## Pd3Sn4 [C2/m], (100) surface, ending in half a plane of Sn over Pd
r2SCAN results
work function φ: 4.35 eV

## Li-Pt-Al compound LiPtAl₂ [Fm-3m], (331) surface plane
r2SCAN results
work function φ: 3.72 eV

## nickel tin arsenide (Ni₂SnAs) [Pmmn], (001) surface plane, t_film = 13.0 Å
HSE06 results
work function φ: 4.42 eV

## Ce-Au-Cd compound CeAu₄Cd₂ [I4/mmm], (110) surface plane, top layer half a plane of Au, then 2 Cd
r2SCAN results
work function φ: 4.19 eV

## Y₆Ge₂Te₃S (001) surface [C2/m], top layer Y, then Te, Y and Ge
r2SCAN+rVV10 results
work function φ: 3.31 eV

## ZrIn3 [I4/mmm], (001) surface, ending in ZrIn over 2 In
r2SCAN results
work function φ: 4.02 eV

## Zr-Ta-Ru compound ZrTaRu₂ [Fm-3m], (110) surface plane
r2SCAN results
work function φ: 4.33 eV

## Sc₂SiSb (010) surface [Cmcm]
PBEsol results
work function φ: 4.53 eV

## calcium nickel boride (Ca₅Ni₁₅B₄) [P6₃/mmc], (10-10) surface plane, top layer Ca₅Ni₅B₂, then 8 Ni
r2SCAN results
work function φ: 3.64 eV

## Eu₄As₂O (101) surface [I4/mmm], top layer half a plane of EuO, then Eu
r2SCAN+rVV10 results
work function φ: 2.36 eV

## Heusler Ni2ZrIn [Fm-3m], (110) surface, ending in Ni2ZrIn over Ni2ZrIn
r2SCAN results
work function φ: 4.03 eV

## gamma-Ti₃O₅ (001) surface, top layer half a plane of Ti, then O, O, Ti and O
r2SCAN results
work function φ: 3.83 eV

## Sr-Ca-Mg compound Sr₄Ca₃Mg [P4/mmm], (100) surface plane, top layer Ca (out of Ca₃Mg), then 4 Sr
r2SCAN results
work function φ: 2.74 eV

## Mg-Sc-Cu compound Mg₃Sc₄Cu [P4/mmm], (110) surface plane, t_film = 6.9 Å
r2SCAN results
work function φ: 3.45 eV

## Rh-Pt-Ni compound RhPtNi₂ [P4mm], (110) surface plane, t_film = 3.8 Å
PBEsol+SOC results
work function φ: 5.37 eV

## Zr5O2 [C2/c], (100) surface
r2SCAN results
work function φ: 3.31 eV

## hafnium rhodium boride (HfRh₃B) [Pm-3m], (100) surface plane
r2SCAN results
work function φ: 4.11 eV

## W-Ru-Pt compound W₂RuPt [I4/mmm], (100) surface plane, t_film = 3.9 Å
r2SCAN+SOC results
work function φ: 4.54 eV

## yttrium aluminum carbide (YAlC) [Cmcm], (110) surface plane, t_film = 9.7 Å
HISS results
work function φ: 3.15 eV

## HfBe2 [P6/mmm], (11-22) surface
r2SCAN results
work function φ: 3.96 eV

## titanium vanadium selenide (TiV₂Se₆), atomically thin sheet
WC results
work function φ: 5.35 eV

## ordered ScSb₀.₅P₀.₅ (10-10) surface [P6₃/mmc]
r2SCAN results
work function φ: 4.60 eV

## Zr5Al3 [I4/mcm], (411) surface
r2SCAN results
work function φ: 3.83 eV
experiment: Zr5Al3 (phase not stated): work function 3 eV (1550 K, approximate)

## Hf₄CN (100) surface [I4₁md], t_film = 3.8 Å
HSE06 results
work function φ: 3.78 eV